Calculated properties

At the DFT (PBEsol) level, ZrIrBe in Pnma shows a density of 11.17 g/cm^3 and an electronic DOS g(EF) of 0.61 per eV per atom.
At the DFT (r2SCAN) level, CuGaAl in P4/nmm shows a formation energy per atom of -0.12 eV atom⁻¹.
At the DFT (PBE) level, MgAuGa in P63/mmc shows an incompressibility of 73 GPa.
At the DFT (PBEsol) level, TiTaRu2 in P-6m2 shows a lowest zone-center optical phonon frequency (negative if imaginary) of -47.00 cm^-1.